Simulation summary

Cr3GaB4 (No. 47) by SevenNet-l3i5 (machine-learned potential) => cell volume 71.62 Å³, number of formula units Z 1
BaNbP2O8 (No. 12) by SevenNet-0 (machine-learned potential) => cell volume 362.0 Å³, number of formula units Z 2
CsRbLi4Cl6 (No. 12) by PBEsol => cell volume 561.0 Å³, number of formula units Z 2
ordered Sn0.75Si0.25O2 (No. 65) by rigid-ion Morse (force field) => cell volume 263.7 Å³, number of atoms in the cell 24, volume per atom 10.99 Å³